Task: estimate the optB88-vdW result for ZnSe (space group P6_3/mmc).
Answer: unit cell volume (Z = 2) 79.31 Å³ and volume per atom 19.83 Å³

Task: estimate the r²SCAN+D3(BJ) result for Cs2NaZnF6 (space group Fm-3m).
Answer: unit cell volume (Z = 4) 640.4 Å³ and volume per atom 16.01 Å³